Simulation summary

crystal, symmetry, system, theory, remark, result
triclinic C9H22ClNO6, No. 2, -, r2SCAN+rVV10, -, electron density-of-states effective mass 2.5 m0; effective DOS N_c (T = 300 K) 9.6e+19 cm⁻³; energy separation to the next conduction band 0.20 eV; hole mass 28 m0; hole DOS mass m_dh 16 m0; VB effective density of states at 300 K 1.6e+21 cm⁻³
tetragonal Bi2Ba4O, No. 139, -, HSE06 + SOC, -, thermopower of the undoped material at 300 K assuming DOS-proportional scattering -165 μV/K; thermopower of the undoped material at 600 K assuming DOS-proportional scattering -108 μV/K; thermopower of the undoped material at 900 K assuming DOS-proportional scattering -81 μV/K
trigonal PtMnSrO6, No. 149, T/K = 600, r²SCAN, -, cutoff frequency for 50% of the phonon heat transport in 100 nm grains 70 cm^-1; cutoff frequency for 90% of the phonon heat transport in 100 nm grains 214 cm^-1
tetragonal Ta8Ti (110) surface, No. 139, thickness t = 13.9 Å, r²SCAN, -, vacuum work function 4.87 eV
monoclinic Ni2La, No. 12, -, r²SCAN, -, "unscreened plasma energy of the conduction electrons 2.83 eV; minimum principal-axis bare plasma energy ħω_p,min 2.26 eV; ħω of the lowest plasmon 9.62 eV; fraction of incident sunlight absorbed by an opaque specimen 42 %; daylight transmission at 10 nm thickness 20 %; hyperbolic bandwidth 0.00 eV"
WZr3Se4Te4, P3m1, -, r²SCAN, doubtful: it includes the strain energy of another functional's geometry, E_form -0.84 eV/atom
orthorhombic Pd5IrTi2, No. 55, 193Ir Mössbauer spectrum, r²SCAN, -, Ir IS vs. Ir metal 0.63 mm/s
ZrV2Mn3, P4/mmm, -, r²SCAN, -, mean Zr Bader volume 17.3 Å3; mean V Bader volume 12.4 Å3; mean Mn Bader volume 16.6 Å3
Te2Se, R3m, -1.2% biaxial strain in the (0001) plane, GW (G₀W₀@r2SCAN), -, calculated E_g 0.81 eV
tetragonal GaZn2AgS4, No. 121, T/K = 300, r²SCAN, -, median mean free path of heat carriers 87 nm; median speed of heat-carrying phonons 2.2 km/s; τ_median of heat-conducting phonons 39 ps
Y5Mn2Bi, I4/mcm, -, r²SCAN, -, E_form -0.28 eV/atom
YRhSb, Pnma, -, r²SCAN, -, bulk modulus K 120 GPa
monoclinic V4OF11, No. 5, -, r2SCAN+U, -, net magnetic moment μ 0.06 μ_B/atom
Li2MnSn3O8, R-3m, -, r2SCAN + SOC, -, magnetic anisotropy energy density -0.027 MJ/m³; magnetocrystalline anisotropy (MCA) -0.029 meV per magnetic atom
tetragonal GaZn4Au5, No. 123, -, r²SCAN, -, minimum Au–Zn interatomic distance 2.72 Å; minimum Au–Ga interatomic distance 2.82 Å
monoclinic Zn6AgCu2, No. 12, -, r²SCAN, -, resistivity–mean free path product along the worst axis 12.6 ×10⁻¹⁶ Ω m²